Formula, Symmetry, System, Functional, Remark, Surface energy [J/m²], observed
B4HfNSc2, #166, (0001) surface plane, DFT-r2SCAN, -, 3.3, -
MnCu4Sn, F-43m, "(110) surface, ending in half a plane of Cu over MnCu2Sn", DFT-r2SCAN, -, 1.4, -
Bi3MnNb12O36, P1, (120) surface, DFT-r2SCAN, perhaps lowered by a distortion, 0.9, -
CaO4Ti2, #63, (110) surface plane, DFT-PBEsol, -, 1.4, -
V8Co, R-3, (3-1-21) surface, DFT-r2SCAN, -, 2.8, -
CaTa4O11, P6322, "(10-10) surface, ending in 2 O over 2 O and 2 Ta", DFT-r2SCAN, -, 1.4, -
CaGa2S4, #14, (010) surface plane, DFT-r2SCAN, -, 0.6, -
HfW15B16, C2, (51-1) surface, DFT-r2SCAN, -, 2.5, -
Sb2O3, Fd-3m, (110) surface, DFT-r2SCAN, -, 0.1, -
La3Ni2B2N3, I4/mmm, "(101) surface, ending in half a plane of N over La and Ni", DFT-r2SCAN, -, 1.6, -
CuPt3, #166, "(10-10) surface plane, 5.5 Å thick film", N12, doubtful: it includes the strain energy of another functional's geometry, 2.0, -
Nb5AlSn2, I4/mcm, (100) surface, DFT-r2SCAN, -, 2.0, -
Co2Ga4Ni, #139, (110) surface plane, DFT-r2SCAN, -, 1.3, -
Ga3S, R-3m, (0001) surface, r2SCAN+rVV10, -, 0.5, -
Rb2Te5, C2/m, "(001) surface, 15.3 Å film", DFT-HSE06, -, 0.1, -
BaH7LuSr, #15, (101) surface plane, DFT-r2SCAN, -, 0.5, -
Bi3CoHf3Rh2, #119, "(100) surface plane, treated as non-magnetic", DFT-r2SCAN, -, 1.5, -
GePdPt, #129, "(100) surface plane, 5.7 Å thick film", DFT-r2SCAN, -, 1.4, -
Ge3MnMoNbZr3, #31, (103) surface plane, DFT-r2SCAN, -, 1.9, -
MgO4SiV, #91, (001) surface plane, DFT-r2SCAN, may be polar, 1.7, -
NbPd3, #59, (001) surface plane, DFT-r2SCAN, -, 1.8, -
Na3S16Sc8Zr3, #194, (0001) surface plane, DFT-r2SCAN, -, 0.5, -
NaCl-type AsIn, -, "(111) surface plane, half a layer of As termination above In", DFT-r2SCAN, -, 0.6, "AsIn (F-43m): surface energy = 0.43 J/m² (single crystal, (110) face, indentation)"
Ga2MgTb2, #127, (301) surface plane, DFT-r2SCAN, -, 1.3, -